At the PBEsol level, WC-type CMo shows a volume of the conventional unit cell (2 atoms) of 20.28 Å³.
According to r2SCAN, PdGaSb (P42/mmc) has a unit cell volume (Z = 2) of 124.1 Å³ and a volume per atom of 20.69 Å³.
At the PBEsol level, Mn2PdCdSb2 (R3m) (remark: not the ground state) shows a unit cell volume (hexagonal axes, Z = 3) of 385.3 Å³ and a volume per atom of 21.40 Å³.
At the r2SCAN+D3(BJ) level, trigonal Hf2PtSe4Te2 (P3m1) shows a volume of the conventional unit cell of 228.3 Å³, a number of formula units Z of 1 and a volume per atom of 25.37 Å³.